DFT results

Formula; Space group; Theory; Result
KNiPO4; Pna21; r2SCAN+U shifted to the HSE06 gap; "refractive index along the a axis at 589 nm 1.62; real part of the refractive index for E ∥ b at 589 nm 1.63; refractive index n in the crystallographic c direction at λ = 589 nm 1.65"
C20H10O18Sm2; P-1; r2SCAN+rVV10 shifted to the HSE06 gap; "index of refraction at 589 nm for light polarized 41° from the c-axis 1.66; principal refractive index at 589 nm (29° from a) 1.89; principal refractive index at 589 nm (29° from b) 1.96"
C₁₂H₁₄Cl₂; P2₁/c; r2SCAN+rVV10 shifted to the HSE06 gap; "principal refractive index at 589 nm (22° from a) 1.62; index of refraction at 589 nm for light polarized 32° from the c-axis 2.03; real part of the refractive index for E ∥ b at 589 nm 2.46"
CsSrIrH₆; P312; r2SCAN shifted to the HSE06 gap+SOC; "ordinary refractive index at 589 nm 1.83; refractive index n in the crystallographic c direction at λ = 589 nm 1.81"
Na₃CeHo₂S₆; C2/m; r2SCAN shifted to the HSE06 gap; "refractive index at 589 nm normal to the ab plane 2.04; refractive index along the a axis at 589 nm 2.15; real part of the refractive index for E ∥ b at 589 nm 2.15"
CoTiI₆; C2/m; r2SCAN+U+rVV10 shifted to the HSE06 gap; "real part of the refractive index for E ∥ b at 589 nm 3.21; principal refractive index at 589 nm (6° from a) 3.25; refractive index approximately perpendicular to (001) at a wavelength of 589 nm 4.32"
Li₄AlSbO₆; C2; r2SCAN shifted to the HSE06 gap; "refractive index at 589 nm normal to the ab plane 1.74; real part of the refractive index for E ∥ b at 589 nm 1.78; refractive index along the a axis at 589 nm 1.78"
CsPbSbBr₆; P312; r2SCAN shifted to the HSE06 gap+SOC; "ordinary refractive index at 589 nm 2.18; refractive index n in the crystallographic c direction at λ = 589 nm 2.15"
Hf₂TiPt₄Sb₄; I-42m; r2SCAN shifted to the HSE06 gap; "ordinary refractive index at 589 nm 5.94; refractive index n in the crystallographic c direction at λ = 589 nm 5.15"
AgZn2AlS4; I-42m; r2SCAN shifted to the HSE06 gap; "ordinary refractive index at 589 nm 2.39; refractive index n in the crystallographic c direction at λ = 589 nm 2.36"
C₂H₆CsNO₄S₂; P2₁/c; r2SCAN+rVV10 shifted to the HSE06 gap; "index of refraction at 589 nm for light polarized 3° from the c-axis 1.59; real part of the refractive index for E ∥ b at 589 nm 1.61; 589 nm index of refraction with vibration direction approximately normal to (100) 1.64"
C13H10O3S4; P-1; r2SCAN+rVV10 shifted to the HSE06 gap; "index of refraction at 589 nm for light polarized 48° from the c-axis 1.32; principal refractive index at 589 nm (7° from a) 1.61; principal refractive index at 589 nm (34° from b) 2.15"